formula, symmetry, theory, result
lithium holmium antimonide Li3HoSb2, P-3m1, r²SCAN, dip position in the reflection spectrum 470 nm; reflectivity at the dip 37 %
monoclinic rubidium tantalate, -, r²SCAN, bulk elastic modulus 76 GPa
zirconium aluminum silicide Zr2Al5Si, Pbam, r²SCAN, real part of the dielectric constant at a wavelength of 633 nm -8.4; ε″(633 nm) 14
Y2V2O7, Fd-3m, r2SCAN+U, theoretical E_gap 0.48 eV